At the r2SCAN level, ZrMo3 (P4/mmm) shows a mean atomic volume of 17 A^3/atom.
According to HSE06 + spin-orbit coupling, the InAlP (25% In)/Ge interface on a (110) MgS0.9375Te0.0625 substrate (remark: this method failed a lab check: barrier for electrons) has a ΔEc (Ge relative to In0.25Al0.75P) of -0.075 eV.
According to r2SCAN+U shifted to the HSE06 gap, K2CoNpO6 (I4/mmm) has an ordinary refractive index at 589 nm of 2.71 and a nc(589 nm) of 2.05.
At the r2SCAN level, SmZn2 (Imma) shows an imaginary part of the interband dielectric function at 3 eV of 9.4 and an imaginary part of the interband dielectric function at 5 eV of 7.8.
At the HSE06 level, neutral Va_O in ZrSnO4 (P2/c) (μ_O at the O-rich limit) shows a defect formation enthalpy ΔHf of 4.4 eV.
At the r2SCAN0 level, Sr16ZrSi7O32 (P1) (spin-paired calculation) shows a mean atomic volume of 14 A^3/atom.
At the r2SCAN+U level, a (10-1) slab of AgCrF4 (P21/c) (F-terminated, with F and AgCr beneath) shows a perpendicular relaxation of the outermost fluorine atoms away from the slab's central plane of -0.08 Å.
According to r2SCAN, Ti2CuAl (Pmmm) has a lattice parameter along the a axis of 2.870 Å, a unit cell dimension b of 3.942 Å, a lattice constant c of 10.61 Å, a volumetric mass density of 5.153 g/cm^3, a mean distance to the closest neighbouring atom of 2.587 Å and a minimum first-shell coordination distance d_min of Ti of 2.512 Å.
At the r2SCAN level, Zr2TiAs2 (P4/mbm) shows a Vzz at the Zr nucleus of 3.70 ×10²¹ V/m², an EFG asymmetry parameter η at the Zr site of 0.70, an unsigned quadrupole coupling constant (QCC) of Zr of 15.7 MHz, a highest nuclear quadrupole resonance frequency of zirconium of 4.38 MHz, a Vzz at the Ti nucleus of -3.15 ×10²¹ V/m² and an EFG asymmetry parameter η at the Ti site of 0.00.
According to r2SCAN+rVV10, a ScSe(100) (Fm-3m)/AlP(100) (F-43m) stack has a minimum distance across the interface d_min of 2.66 Å and an interface dipole barrier of -1.24 eV.
According to r2SCAN+U, AgVTeO6 (P-31c) has a bulk modulus B0 of 86 GPa.
According to r2SCAN, Y2Sc2C (P-3m1) has an average Bader volume of Y of 34.1 Å^3, an average Bader volume of Sc of 14.1 Å^3 and an average Bader volume of C of 20.3 Å^3.
At the r2SCAN level, Ag2AuSb (P4/mmm) shows a Vzz at the Ag nucleus of 1.58 ×10²¹ V/m², an EFG asymmetry parameter η at the Ag site of 0.71, a Vzz at the Sb nucleus of -7.43 ×10²¹ V/m², an EFG asymmetry parameter η at the Sb site of 0.00, an unsigned quadrupole coupling constant (QCC) of Sb of 97.5 MHz and a highest nuclear quadrupole resonance frequency of antimony of 29.2 MHz.
According to r2SCAN+rVV10, Tl3IClF (P21/m) has a shortest Tl–F bond length of 2.46 Å, a shortest Tl–Cl bond length of 2.95 Å and a shortest Tl–I bond length of 3.46 Å.
According to r2SCAN, La2AlSn2 (Immm) has a spontaneous magnetization of 0.049 T and an electron spin polarisation at εF of -19 %.
At the r2SCAN+rVV10 level, Tl4AlF7 (C2/m) shows a density of states effective mass for electrons of 1.9 m0, a conduction-band effective DOS at room temperature of 6.7e+19 cm^-3, a splitting between the lowest and second-lowest conduction bands of 0.11 eV, a hole eff. mass of 2.7 m0, a mh* (DOS) of 7.9 m0 and a valence-band effective DOS at room temperature of 5.6e+20 cm^-3.
According to r2SCAN + spin-orbit coupling, BaAuSe3 (P21/m) (remark: The undoped crystal's own electrons and holes change the coefficient by 10 μV/K or more up to 10²¹ per cm³ at 300 K, up to 10²¹ at 600 K and up to 10²¹ at 900 K, and the second set's often at heavier doping and lower temperature too. Those values, of which some even have their sign reversed, hang on the overlap, and on giving electrons and holes the same relaxation time. r2SCAN can close a real gap. HSE06 gives these bands no gap) has a thermopower S (undoped, T = 300 K) of 0 μV/K, a thermopower S (undoped, T = 600 K) of 1 μV/K and a thermopower S (undoped, T = 900 K) of 1 μV/K.
At the r2SCAN+rVV10 and r2SCAN level, Sr4As2O (I4/mmm) shows a Raman shift Δν̃ of the most intense peak of 97 cm-1, a percentage share of the strongest Raman line in the spectrum's area of 50, a scattering efficiency of the strongest Raman-active phonon of 260 ×10⁻⁹ per cm per sr, a total Raman scattering efficiency of 530 ×10⁻⁹ per cm per sr and an orientationally averaged clamped-ion permittivity of 6.72.
At the HSE06 level, ZnSnGe2O6 (C2/c) shows a calculated band gap of 3.3 eV.
According to r2SCAN+U, BaFe(SeO4)2 (P-1) (300 K) has a cubic-to-harmonic force ratio in percent at classical thermal displacements of 16, a 4ph percentage of the scattering rate of heat-carrying modes of 10 and a percentage contribution of tunneling to thermal conductivity of 15.
According to r2SCAN, NiAuSn6 (C2/m) (remark: doubtful) has a density of states N(E) averaged over approximately EF ± 0.4 eV of 0.451 states/eV per atom.
At the r2SCAN level, Ta4NiSi (I422) shows an elastic stiffness constant C11 of 386 GPa, an elastic stiffness constant C12 of 169 GPa, an elastic stiffness constant C13 of 138 GPa, an elastic stiffness constant C33 of 429 GPa, an elastic stiffness constant C44 of 136 GPa and an elastic stiffness constant C66 of 142 GPa.
According to r2SCAN+rVV10, SrLa4Bi5 (Immm) has an absorptive part ε2 of the interband dielectric function averaged from 800 to 2500 nm of 12.
At the r2SCAN+rVV10 level, SrPb2O2Cl2 (C2/m) shows an energy above the convex hull of 37 meV per atom, a cohesive energy of 4.30 eV/atom, a volumetric mass density of 6.02 g/cm^3 and a formation energy with SOC of -1.879 eV/atom.